- hexagonal Au3Ir2Zr3 [P-62m]: DFT (r2SCAN) volume 18.6 Å³/atom
- C10H9N3O2S [P-1]: r2SCAN+rVV10 mean Bader basin volume (C) 10.2 Å³, mean Bader basin volume (H) 5.9 Å³, mean Bader basin volume (O) 18.1 Å³, mean Bader basin volume (N) 15.0 Å³, mean Bader basin volume (S) 5.5 Å³
- CdI2-type hafnium ditelluride, neutral point defect V(Te), Te-rich: r2SCAN+rVV10 formation energy 3.19 eV
- monoclinic Pu2CsBr6 [C2/m]: r2SCAN+rVV10 energy above hull 30 meV/atom, cohesive energy 3.84 eV/atom, density 4.90 g/cm³, formation energy with spin-orbit coupling -1.885 eV/atom
- cubic scandium dodecaboride(211) [Fm-3m]: r2SCAN+rVV10 surface energy 3.23 J/m2
- triclinic C19H15O2P [P-1]: r2SCAN+rVV10 mean Bader charge (C) -0.04 e, mean Bader charge (H) 0.10 e, mean Bader charge (P) 1.72 e, mean Bader charge (O) -1.24 e
- LiTlBr4 [I-4]: r2SCAN+rVV10 electron density of states mass 0.55 m_e, effective density of conduction states at 300 K 1e+19 per cm³, distance to the next conduction band 3.53 eV, hole mass 2.1 m_e, hole density of states mass 6.0 m_e, effective density of valence states at 300 K 3.7e+20 per cm³
- tetragonal Au2Cr [I4/mmm], uniaxial [001] strain of +1.2%: LDA (VWN) density of states within about 0.4 eV of the Fermi level 0.727 states/eV per atom, largest spin moment on one atom 3.276 μB
- β-sodium gallate: DFT (r2SCAN) shear modulus 34.5 GPa, Young's modulus 90.9 GPa, Poisson ratio 0.32, density 3.95 g/cm³, hydrostatic bulk modulus 78.8 GPa, universal anisotropy index 1.0; vs experimental value: density = 3.91 g/cm³ (β-NaFeO2 type)
- SiB3(010) with a tetragonal MoO2(100) overlayer: r2SCAN+rVV10 with HSE06 band edges (remark: this method failed a lab check: a barrier's change between two metals on one substrate) electron barrier 1.04 eV, hole barrier 1.15 eV
- tetragonal Mg3Y2Ca [P4/mmm]: DFT (r2SCAN) theoretical band gap 0.00 eV
- V2W8Mo2O35 [P1]: r2SCAN+rVV10 density 6.26 g/cm³, energy above competing phases 22 meV/atom, cohesive energy 6.31 eV/atom
- AlGaN2(100) [wurtzite (11-20)] with a RuO2(100) overlayer: r2SCAN+rVV10 with HSE06 band edges (remark: this method failed a lab check: a barrier's change between two metals on one substrate) electron barrier 2.73 eV, hole barrier 1.66 eV
- orthorhombic Al2AgCuNi4 [Cmmm]: DFT (PBEsol) volume 11.9 Å³/atom
- monoclinic TlRbGeS3 [C2/m]: r2SCAN+rVV10 energy above hull 0.0 meV/atom, cohesive energy 3.57 eV/atom, density 4.49 g/cm³, formation energy with spin-orbit coupling -0.796 eV/atom
- tetragonal Ca2Cs3I7 [I4/mmm]: r2SCAN shifted to the HSE06 gap+SOC refractive index at long wavelengths 1.80, electronic permittivity 3.25, refractive index at 589 nm 1.85, birefringence at long wavelengths 0.006, birefringence at 589 nm 0.007, Abbe number 25
- perovskite TcCaO3: DFT (r2SCAN) formation energy -2.44 eV/atom
- rhombohedral BaGeB2O6 [R-3]: DFT (r2SCAN) electron density of states mass 1.6 m_e, effective density of conduction states at 300 K 5.1e+19 per cm³, distance to the next conduction band 1.19 eV, hole mass 3.7 m_e, hole density of states mass 12 m_e, effective density of valence states at 300 K 1.1e+21 per cm³
- β-gallium(III) oxide [C2/m], (Hf(Ga) + Zn(Ga)) complex: DFT (r2SCAN) transition level above valence band (+1/0) -0.02 eV
- Sc3MoO6 [R-3]: r2SCAN+U rms displacement at 298 K (Sc, c) 0.064 Å, rms displacement at 298 K (Sc, perpendicular to c) 0.062 Å, rms displacement at 298 K (Mo, c) 0.059 Å, rms displacement at 298 K (Mo, perpendicular to c) 0.056 Å, rms displacement at 298 K (O, c) 0.076 Å, rms displacement at 298 K (O, perpendicular to c) 0.072 Å
- La3AgAl3Si2 [P-62m]: DFT (r2SCAN) absorption of a small sphere in water (400 to 700 nm) 13 μm²/μm³, absorption of a small sphere in water (700 to 1350 nm) 3.8 μm²/μm³
- monoclinic Al3Pd2Ca2 [C2/m]: DFT (r2SCAN) mean Bader basin volume (Ca) 14.8 Å³, mean Bader basin volume (Pd) 33.0 Å³, mean Bader basin volume (Al) 15.8 Å³
- marcasite-type cobalt diselenide: DFT (r2SCAN) net magnetic moment 0.33 μB/atom
- triclinic MnAcTl2O6 [P1]: DFT (r2SCAN) mean electron effective mass 0.47 m_e
- Re(0001) on Ga2O3(010) (β-gallia structure): r2SCAN+rVV10 (remark: this method failed a lab check: a work of adhesion's change between two substrates) work of separation 2.40 J/m², work of adhesion (at most twice the metal's surface energy) 2.40 J/m², contact angle 105 degrees
- tetragonal NbTaCu6Te8 [P-4m2]: r2SCAN+rVV10 rms displacement along one axis at 298 K (Cu) 0.115 Å, rms displacement along one axis at 298 K (Ta) 0.084 Å, rms displacement along one axis at 298 K (Nb) 0.083 Å, rms displacement along one axis at 298 K (Te) 0.101 Å
- cubic ZrO2(110) on top of Zn2SnO4(100) [spinel (110)], coincidence cell 2: r2SCAN+rVV10 work of separation 2.18 J/m², shortest distance across 1.93 Å, interface dipole -2.08 eV
- cubic Al3Mn2(111) [P4132], top layer 3 Al, then 3 Mn and, on the other side, top layer 3 Al, then 3 Al and 3 Mn: DFT (r2SCAN) mean surface energy 1.51 J/m², mean tensile surface stress averaged over directions 0.9 N/m
- tetragonal Rh4MnSr2As3 [P-4m2]: DFT (r2SCAN) states at the Fermi level 0.47 per eV per atom
- orthorhombic Ga4Mg2La [Immm]: DFT (r2SCAN) interband ε2 (0.5 eV) 29, interband ε2 (0.75 eV) 31, interband ε2 (1 eV) 26, interband ε2 (1.25 eV) 20, interband ε2 (1.5 eV) 22, interband ε2 (2 eV) 22
- monoclinic Ce2Br5Cl [Pm]: r2SCAN+U shifted to the HSE06 gap refractive index at long wavelengths 1.89, electronic permittivity 3.58, refractive index at 589 nm 1.93, birefringence at long wavelengths 0.059, birefringence at 589 nm 0.063, Abbe number 39
- ZnGa2Se4(001) with a FePt(001) overlayer, coincidence cell 3: r2SCAN+rVV10 with HSE06 band edges (remark: this method failed a lab check: a barrier's change between two metals on one substrate) electron barrier 1.10 eV, hole barrier 1.32 eV